Computed values

We ran r²SCAN on AlNiCoSi (F$\bar{4}$3m) and found that its bulk modulus is 202 GPa.
When Co$_3$SiTe$_4$ (I$\bar{4}$2m) is calculated with PET-OMat-S (machine-learned potential), the bulk modulus is 22 GPa.
When ZrCoC (P-62m) is calculated with r²SCAN, the bulk modulus is 235 GPa.
We ran r2SCAN+rVV10 on thallium diphosphate (P$\bar{3}$m1) and found that its bulk modulus is 49 GPa.
We ran r²SCAN on IrMgF$_6$ (P312) and found that its bulk modulus is 71 GPa.
When PtNb$_2$Se$_4$S$_2$ (C2/m) is calculated with r2SCAN+rVV10, the bulk modulus is 42 GPa.
When SrAgSn (Imm2) is calculated with PET-OMAD-S (machine-learned potential), the bulk modulus is 46 GPa.
We ran r²SCAN on Al$_3$CuLa$_3$ (C2/m) and found that its bulk modulus is 46 GPa.
When half-Heusler MnIrSb (F-43m) is calculated with r²SCAN, the bulk modulus is 138 GPa.
When ordered CdHf$_{0.5}$Zr$_{0.5}$N$_2$ (Imma) (Imma ordering, 62% unlike pairs) is calculated with PBEsol, the bulk modulus is 201 GPa.
We ran r²SCAN on CuScSi$_2$ (Cmcm) and found that its bulk modulus is 119 GPa.
Measurements on PbMoO4 (I41/a) find a bulk modulus of 72 GPa. We ran PBE+U on scheelite-type lead molybdenum oxide and found that its bulk modulus is 65 GPa.
We ran r²SCAN on ZnCu$_2$Sc$_3$ (P$\bar{3}$m1) and found that its bulk modulus is 91 GPa.
We ran r²SCAN on FeMnP$_2$ (Pmc2$_1$) and found that its bulk modulus is 148 GPa.
When Zr$_4$BiTe$_3$ (P$\bar{6}$m2) is calculated with r²SCAN, the bulk modulus is 96 GPa.
When SnBa$_2$SbO$_6$ (Fm$\bar{3}$m) is calculated with r2SCAN+rVV10, the bulk modulus is 153 GPa.
We ran SOGGA on AlAg$_2$Ti (Fm$\bar{3}$m) (on the lattice of TiCu2Al) and found that its bulk modulus is 304 GPa.
We ran SevenNet-0 (machine-learned potential) on GaInMg$_4$Sb$_2$N$_8$ (Pm) and found that its bulk modulus is 123 GPa.
We ran PET-OMAD-S (machine-learned potential) on Ca3Zn2Ga (P4/mmm) and found that its bulk modulus is 38 GPa.
When C3H4N3ORbS3 (P-1, No. 2) is calculated with r2SCAN+rVV10, the bulk modulus is 19 GPa.
We ran r²SCAN on Zr$_8$CO$_3$ (C2/m) and found that its bulk modulus is 161 GPa.
When In$_5$TaZr$_6$ (Cmmm) is calculated with r²SCAN, the bulk modulus is 105 GPa.
We ran r²SCAN on PtNi$_4$Zr (F$\bar{4}$3m) and found that its bulk modulus is 217 GPa.
Measurements on CdSiP2 (I-42d) find a bulk modulus of 97 GPa (chalcopyrite). When cadmium silicon diphosphide (I$\bar{4}$2d) is calculated with r²SCAN, the bulk modulus is 83 GPa.